At the r2SCAN+rVV10 level, thallium cadmium selenide (Tl₂CdSe₂) (#26) shows a volume of the conventional unit cell (10 atoms) of 291.6 Å³ and a volume per atom of 29.16 Å³.
According to rev-vdW-DF2, mercury oxide (Hg₃O) (#15) has a volume of the conventional unit cell of 395.5 Å³ and a number of formula units Z of 4.